* rhombohedral Sr₂Al₂Ge₂Te (R3̄m): DFT-r2SCAN net magnetic moment 0.00 μB/formula unit